Calculated properties

compound & space group & case & method & remark & result \\
\hline
Sn2CaAs & P4/mmm, tetragonal & - & MACE-MPA-0 (machine-learned potential) & - & elastic constant C44 7.30 GPa; VRH Poisson's ratio 0.368; longitudinal sound velocity vl (polycrystalline) 3.305 km/s; polycrystalline transverse sound velocity 1.512 km/s; ΘD (elastic) 172.6 K \\
SnLa2CaN & P4/mmm, tetragonal & - & PET-MAD-S 1.6 (machine-learned potential) & - & elastic constant C44 53.53 GPa; VRH Poisson's ratio 0.243; longitudinal sound velocity vl (polycrystalline) 4.772 km/s; polycrystalline transverse sound velocity 2.780 km/s; ΘD (elastic) 311.9 K \\
MoCo4Ga3 & I4/mmm & - & PET-OMat-S (machine-learned potential) & - & elastic constant C44 90.27 GPa; VRH Poisson's ratio 0.311; longitudinal sound velocity vl (polycrystalline) 5.465 km/s; polycrystalline transverse sound velocity 2.862 km/s; ΘD (elastic) 410.8 K \\
Al4RhIr2Ti & R-3m, rhombohedral & - & PET-OMat-S (machine-learned potential) & not the ground state & elastic constant C44 57.58 GPa; VRH Poisson's ratio 0.346; longitudinal sound velocity vl (polycrystalline) 5.187 km/s; polycrystalline transverse sound velocity 2.514 km/s; ΘD (elastic) 347.0 K \\
SnKCs2OF5 & I4mm, tetragonal & - & SevenNet-l3i5+D3(BJ) (machine-learned potential) & - & elastic constant C44 12.79 GPa; VRH Poisson's ratio 0.277; longitudinal sound velocity vl (polycrystalline) 3.372 km/s; polycrystalline transverse sound velocity 1.873 km/s; ΘD (elastic) 228.7 K \\
SnBaN2 & I-42d, tetragonal & - & PBEsol+D3(BJ)-ATM & - & elastic constant C44 41.40 GPa; VRH Poisson's ratio 0.341; longitudinal sound velocity vl (polycrystalline) 4.512 km/s; polycrystalline transverse sound velocity 2.217 km/s; ΘD (elastic) 284.9 K \\
SnPdBa & P63/mmc, hexagonal & - & MACE-MPA-0 (machine-learned potential) & - & elastic constant C44 14.24 GPa; VRH Poisson's ratio 0.420 \\
CuCNSe & P63mc, hexagonal & - & SevenNet-0 (machine-learned potential) & - & elastic constant C44 5.89 GPa; VRH Poisson's ratio 0.384; longitudinal sound velocity vl (polycrystalline) 3.499 km/s; polycrystalline transverse sound velocity 1.519 km/s; ΘD (elastic) 188.7 K \\
MnNaSe2 & I-4m2, tetragonal & - & HSE06 & - & elastic constant C44 -1.22 GPa; highest spin moment of any atom 4.364 μ_B \\
FeRuZrSc & F-43m, cubic & - & HSE06 & - & elastic constant C44 78.29 GPa; VRH Poisson's ratio 0.261; longitudinal sound velocity vl (polycrystalline) 6.122 km/s; polycrystalline transverse sound velocity 3.484 km/s; ΘD (elastic) 457.2 K \\
Co4Sn & R-3m & - & r²SCAN & - & elastic constant C44 57.38 GPa; highest spin moment of any atom 2.136 μ_B \\
Ba2OPo & P4/nmm & - & PET-MAD-S 1.6 (machine-learned potential) & - & elastic constant C44 20.84 GPa; VRH Poisson's ratio 0.247; longitudinal sound velocity vl (polycrystalline) 3.353 km/s; polycrystalline transverse sound velocity 1.942 km/s; ΘD (elastic) 200.6 K \\
Ta2Ti2N3 & I4/mmm, tetragonal & - & PET-OMat-S (machine-learned potential) & - & elastic constant C44 140.1 GPa; VRH Poisson's ratio 0.261; longitudinal sound velocity vl (polycrystalline) 6.835 km/s; polycrystalline transverse sound velocity 3.890 km/s; ΘD (elastic) 572.5 K \\
Al4C2SSe & I-4, tetragonal & - & PET-OMat-S (machine-learned potential) & - & elastic constant C44 93.11 GPa; VRH Poisson's ratio 0.242; longitudinal sound velocity vl (polycrystalline) 7.863 km/s; polycrystalline transverse sound velocity 4.586 km/s; ΘD (elastic) 599.6 K \\
Zr3TaHf2N6 & R32, rhombohedral & - & SevenNet-l3i5 (machine-learned potential) & - & elastic constant C44 125.4 GPa; VRH Poisson's ratio 0.292; longitudinal sound velocity vl (polycrystalline) 6.545 km/s; polycrystalline transverse sound velocity 3.550 km/s; ΘD (elastic) 518.9 K \\
Al6P3AsSb2 & P3m1, trigonal & at the lattice parameters of Ga6P3AsSb2 & PET-MAD-S 1.6 (machine-learned potential) & - & elastic constant C44 34.17 GPa; VRH Poisson's ratio 0.273; longitudinal sound velocity vl (polycrystalline) 5.934 km/s; polycrystalline transverse sound velocity 3.314 km/s; ΘD (elastic) 384.1 K \\
ZnFe2Y3 & P4/mmm, tetragonal & - & HSE06 & doubtful & elastic constant C44 47.84 GPa; VRH Poisson's ratio 0.223; longitudinal sound velocity vl (polycrystalline) 4.622 km/s; polycrystalline transverse sound velocity 2.759 km/s; ΘD (elastic) 319.5 K \\
CoNiAl4O8 & F-43m & - & PBEsol & not the ground state & elastic constant C44 105.2 GPa; highest spin moment of any atom 2.454 μ_B; VRH Poisson's ratio 0.346; longitudinal sound velocity vl (polycrystalline) 8.195 km/s; polycrystalline transverse sound velocity 3.975 km/s; ΘD (elastic) 629.7 K \\
Sn4PbTe5 & I4 & - & PBEsol & - & elastic constant C44 15.82 GPa; VRH Poisson's ratio 0.238; longitudinal sound velocity vl (polycrystalline) 3.502 km/s; polycrystalline transverse sound velocity 2.052 km/s; ΘD (elastic) 214.4 K \\
Zn2CaBaGe2 & P-3m1, trigonal & - & PET-OMat-S (machine-learned potential) & - & elastic constant C44 30.94 GPa; VRH Poisson's ratio 0.214; longitudinal sound velocity vl (polycrystalline) 3.989 km/s; polycrystalline transverse sound velocity 2.405 km/s; ΘD (elastic) 271.0 K \\
Be4CdTe5 & I-4m2 & - & PET-OMat-S+D3(BJ) (machine-learned potential) & - & elastic constant C44 36.75 GPa; VRH Poisson's ratio 0.270; longitudinal sound velocity vl (polycrystalline) 4.217 km/s; polycrystalline transverse sound velocity 2.369 km/s; ΘD (elastic) 272.0 K \\
CaNaCl3 & R3c, rhombohedral & - & MACE-MPA-0 (machine-learned potential) & - & elastic constant C44 12.51 GPa; max. Γ phonon freq. (computed cell) 223.5 1/cm; VRH Poisson's ratio 0.302; longitudinal sound velocity vl (polycrystalline) 4.291 km/s; polycrystalline transverse sound velocity 2.286 km/s; ΘD (elastic) 252.2 K \\
Al7Sr2Mg & P-4m2, tetragonal & - & PET-OMat-S (machine-learned potential) & - & elastic constant C44 26.42 GPa; VRH Poisson's ratio 0.256; longitudinal sound velocity vl (polycrystalline) 5.596 km/s; polycrystalline transverse sound velocity 3.206 km/s; ΘD (elastic) 372.8 K \\
Mn3Ta2Si & R-3m, rhombohedral & - & SevenNet-l3i5 (machine-learned potential) & - & elastic constant C44 69.05 GPa; VRH Poisson's ratio 0.361; longitudinal sound velocity vl (polycrystalline) 5.324 km/s; polycrystalline transverse sound velocity 2.481 km/s; ΘD (elastic) 351.6 K \\